Calculated properties

According to PBEsol, SrCuSb [#194] has a conventional cell volume of 150.6 Å³ and a number of atoms in the cell of 6.

At the PBE level, CaPtSi [Pnma] shows a unit cell volume (Z = 4) of 227.3 Å³.

At the r²SCAN+rVV10 level, NiV2Se4 [#164] shows a unit cell volume of 125.0 Å³ and a number of atoms in the cell of 7.

According to AM05, MgPtNiZn [#119] has a cell volume V (8 atoms) of 108.3 Å³.

According to PBEsol, WV2Si6 [#21] has a unit cell volume (Z = 2) of 230.0 Å³ and a volume per atom of 12.78 Å³.

According to r2SCAN, MoCo [#51] has a unit cell volume of 50.67 Å³ and a number of formula units Z of 2.

According to r2SCAN, Zn3In2N4 [#137] has a volume of the unit cell of 967.0 Å³ and a number of formula units Z of 8.

According to r2SCAN, La2FeN3 [#71] has a unit cell volume (12 atoms) of 179.2 Å³.

According to PET-MAD-S 1.6 (machine-learned potential), In4GaP4Sb [#44] has a unit cell volume (20 atoms) of 523.4 Å³ and a volume per atom of 26.17 Å³.

According to r²SCAN+rVV10, zirconium disilicide [#191] has a conventional cell volume (3 atoms) of 49.40 Å³.

At the r²SCAN+rVV10 level, Fr4CuSb2Cl12 [#12] shows a cell volume V of 1156 Å³, a number of atoms in the cell of 38 and a volume per atom of 30.42 Å³.

At the HSE06 level, BaIr2Cd [#166] shows a unit cell volume (hexagonal axes) of 310.3 Å³ and a number of formula units Z of 3.

At the r2SCAN level, Sr2CrMoO6 [#225] shows a cell volume of 477.6 Å³, a number of atoms in the cell of 40 and a volume per atom of 11.94 Å³.

At the PET-MAD-S 1.6 (machine-learned potential) level, In3BAs2Sb2 [#25] shows a conventional cell volume (Z = 1) of 216.6 Å³ and a volume per atom of 27.08 Å³.

At the MACE-MPA-0 (machine-learned potential) level, VCoSi [#216] shows a cell volume (Z = 4) of 163.8 Å³.

At the SevenNet-l3i5 (machine-learned potential) level, NiZnSn2 [#164] shows a volume of the conventional unit cell of 79.89 Å³ and a number of atoms in the cell of 4.

At the r2SCAN level, PbZn4Te3Se2 [#12] shows a volume of the conventional unit cell of 473.6 Å³, a number of atoms in the cell of 20 and a volume per atom of 23.68 Å³.

At the PBE+rVV10L level, rock-salt InN [Fm-3m] shows a cell volume of 103.3 Å³ and a number of formula units Z of 4.

According to PBEsol, V4Al5 [#139] has a volume of the conventional unit cell (Z = 2) of 253.8 Å³.

At the MACE-MPA-0+D3(BJ) (machine-learned potential) level, Ti4N4SO [#8] shows a cell volume of 335.0 Å³, a number of formula units Z of 2 and a volume per atom of 16.75 Å³.

At the PBE level, copper cobalt tin selenide [#5] shows a volume of the conventional unit cell of 370.8 Å³ and a number of atoms in the cell of 16.

According to r²SCAN+rVV10, Na2PtC2 [P-3m1] has a cell volume V (Z = 1) of 88.65 Å³.

At the HSE06 level, In2TeSe [#186] shows a cell volume (8 atoms) of 282.3 Å³.

At the PBEsol level, YSc4AlN6 [#6] shows a cell volume (Z = 1) of 135.5 Å³.